Calculated properties

formula & symmetry & functional & result \\
\hline
otavite (cadmium carbonate) & - & r²SCAN & volume of the conventional unit cell (hexagonal axes) 347.4 Å³; number of atoms in the cell 30 \\
MgTi4O8 & R-3m & GFN1-xTB (tight binding) & volume of the conventional unit cell (hexagonal axes) 385.0 Å³; number of atoms in the cell 39 \\
B20 manganese monosilicide & - & r²SCAN & volume of the conventional unit cell 94.72 Å³; number of formula units Z 4; volume per atom 11.84 Å³ \\
Ca4SnAs4 & P-421c & r²SCANh & volume of the conventional unit cell (Z = 2) 501.5 Å³; volume per atom 27.86 Å³ \\
zinc-blende ZnSe & F-43m & r²SCAN & volume of the conventional unit cell (Z = 4) 181.8 Å³ \\
Sr4Zn & Pm-3m & HSE & volume of the conventional unit cell (Z = 1) 257.1 Å³ \\
Cd4SSe2Te & P-42m & Stillinger-Weber (force field) & volume of the conventional unit cell 227.4 Å³; number of atoms in the cell 8 \\
Zr2Si3O10 & C2 & MACE-MPA-0 (machine-learned potential) & volume of the conventional unit cell 844.5 Å³; number of formula units Z 2 \\
MgO3Zn2 & Ama2 & MACE-MPA-0+D3(BJ) (machine-learned potential) & volume of the conventional unit cell (24 atoms) 356.0 Å³ \\
Sb4SeTe5 & C2/m & PET-OMat-S+D3(BJ) (machine-learned potential) & volume of the conventional unit cell 616.5 Å³; number of formula units Z 2 \\
half-Heusler GePdTi & - & revPBE0 & volume of the conventional unit cell (Z = 4) 207.9 Å³ \\
Mn2O12Si4Ti & P-1 & r²SCAN+U+rVV10 & volume of the conventional unit cell 230.5 Å³; number of atoms in the cell 19 \\